| Formula | Symmetry | Case | Theory | Remark | Result |
|---|---|---|---|---|---|
| ZnP4 | P41212 | holes | r2SCAN + spin-orbit coupling | The undoped crystal's own electrons and holes change the coefficient by 10 μV/K or more up to 10¹⁸ per cm³ at 900 K, and the second set's often at heavier doping and lower temperature too. Those values hang on the gap, and on giving electrons and holes the same relaxation time. r2SCAN usually makes a gap too narrow. HSE06 gives these bands a gap of 1.55 eV | Seebeck coefficient at 600 K (doping 1e+18 per cm³) 756 μV/K; Seebeck coefficient at 600 K (doping 1e+19 per cm³) 558 μV/K; Seebeck coefficient at 600 K (doping 1e+20 per cm³) 360 μV/K; Seebeck coefficient at 600 K (doping 1e+21 per cm³) 167 μV/K |
| AsGaO6Zn2 | C2/c | electrons as charge carriers | r2SCAN + spin-orbit coupling | - | Seebeck coefficient at 600 K (doping 1e+18 per cm³) -414 μV/K; Seebeck coefficient at 600 K (doping 1e+19 per cm³) -223 μV/K; Seebeck coefficient at 600 K (doping 1e+20 per cm³) -76 μV/K |